{"compound": "NbMo", "space_group": "Cmmm", "method": "DFT (PBE)", "unit-cell volume (Z = 2) [Å³]": 67.08}
{"compound": "CsMnSe2O8", "space_group": "C2", "method": "PBE+U", "volume of the conventional unit cell (24 atoms) [Å³]": 452.6}
{"compound": "KRbSn2SO2", "space_group": "C2/m", "method": "HSE06 hybrid DFT", "cell volume V [Å³]": 377.3, "number of formula units Z": 2, "volume per atom [Å³]": 26.95}
{"compound": "Rb4CuSi2O7", "space_group": "P-1", "method": "r²SCAN+U", "volume of the conventional unit cell (14 atoms) [Å³]": 259.1}
{"compound": "In3B2P5", "space_group": "R-3m", "method": "MACE-MPA-0 (machine-learned potential)", "remark": "doubtful: it relaxed to a cell whose proportions differ from the given one's by over 8%", "cell volume (hexagonal axes) [Å³]": 635.6, "number of formula units Z": 3}
{"compound": "CsCl4", "space_group": "I4_1/amd", "method": "r²SCAN+rVV10", "volume of the conventional unit cell (Z = 4) [Å³]": 625.8}
{"compound": "LiAlSe2", "space_group": "Pna2_1", "method": "r2SCAN meta-GGA", "unit cell volume [Å³]": 372.5, "number of atoms in the cell": 16, "volume per atom [Å³]": 23.28}
{"compound": "Ta3Nb4B2C6", "space_group": "P-3m1", "method": "r2SCAN meta-GGA", "unit-cell volume (Z = 1) [Å³]": 161.8}
{"compound": "spinel Na2WO4", "method": "optB86b-vdW", "unit-cell volume [Å³]": 761.6, "number of atoms in the cell": 56}
{"compound": "ScO2", "space_group": "C2/m", "method": "optB88-vdW", "volume of the conventional unit cell (Z = 4) [Å³]": 128.3, "volume per atom [Å³]": 10.69}
{"compound": "Pb2LaNbO6", "space_group": "I4/m", "method": "r²SCAN+rVV10", "volume of the conventional unit cell [Å³]": 304.3, "number of formula units Z": 2}
{"compound": "Ni12Al2BiSb", "space_group": "Fmm2", "method": "MACE-MPA-0 (machine-learned potential)", "volume of the conventional unit cell (64 atoms) [Å³]": 790.1}
{"compound": "BaSr2S3", "space_group": "Immm", "method": "BLYP", "volume of the unit cell [Å³]": 392.8, "number of atoms in the cell": 12}
{"compound": "TaNbN2", "space_group": "P-6m2", "method": "vdW-DF-C09", "conventional cell volume (4 atoms) [Å³]": 42.94, "volume per atom [Å³]": 10.73}
{"compound": "PdAg3N", "space_group": "Pm-3m", "method": "HSE06 hybrid DFT", "unit cell volume [Å³]": 76.96, "number of atoms in the cell": 5, "volume per atom [Å³]": 15.39}
{"compound": "Lu4Ir7Ge6", "space_group": "Im-3m", "method": "DFT (PBE)", "conventional cell volume [Å³]": 578.3, "number of formula units Z": 2, "volume per atom [Å³]": 17.01}